When magnesium selenate in Cmcm, orthorhombic is calculated with PBEsol, the cell volume is 292.4 Å³ and the number of formula units Z is 4. We ran PBEsol on SrSiAsP in I212121 and found that its volume of the unit cell is 375.4 Å³ and its number of atoms in the cell is 16. We ran r2SCAN on CoGeO4 in I4_1md, tetragonal and found that its cell volume is 214.8 Å³ and its number of formula units Z is 4. We ran r2SCAN on La2RhGe3 in P6/mmm, hexagonal and found that its volume of the unit cell is 274.6 Å³, its number of atoms in the cell is 12 and its volume per atom is 22.88 Å³. We ran r2SCAN+rVV10 on CuSiO2F2 in Cmcm, orthorhombic and found that its unit-cell volume is 279.6 Å³, its number of atoms in the cell is 24 and its volume per atom is 11.65 Å³. When AuGaPAs in Pm, monoclinic is calculated with PBE, the cell volume V is 270.3 Å³, the number of formula units Z is 3 and the volume per atom is 22.52 Å³. When SrPbZn2O2S2 in P3m1, trigonal is calculated with rev-vdW-DF2, the unit cell volume is 155.0 Å³ and the number of formula units Z is 1. We ran r2SCAN on AgYTe2 in R-3m, rhombohedral and found that its volume of the unit cell (hexagonal axes) is 352.1 Å³ and its number of atoms in the cell is 12. When In3AlAs2Sb2 in P-4m2 is calculated with HSE06, the volume of the unit cell is 239.5 Å³ and the number of formula units Z is 1. We ran LDA on Mg2SO in Cmmm, orthorhombic and found that its unit cell volume (Z = 4) is 268.8 Å³. We ran r2SCAN+D3(BJ)-ATM on YPdGe2 in P21/m and found that its volume of the conventional unit cell (Z = 2) is 153.3 Å³. When WNi4 in I4/mmm, tetragonal is calculated with LDA, the unit cell volume (10 atoms) is 111.5 Å³.